Calculated properties

Within LDA, WFePt2 (I4/mmm, No. 139) is found to have a spin-spiral twist rate from the generalised Bloch theorem of 0 ° per nm.